Compound	Space group	Functional	Result
As₂CaCdSr	Cmc2₁	the Wannier-Mott model (on r²SCAN's masses and permittivity)	exciton Bohr radius (Wannier-Mott model) 55.2 angstrom; Wannier-Mott exciton binding energy 0.014 eV
AgAl₃	P6̄m2	PBEsol	average DOS within approximately ±0.2 eV of the Fermi level 0.313 states/eV per atom; average Fermi velocity 10.73 10⁵ m/s; polycrystalline shear modulus in the Voigt-Reuss-Hill approximation 35.81 GPa; aggregate Young's modulus Y (VRH) 95.15 GPa; C11 143.2 GPa; C12 62.00 GPa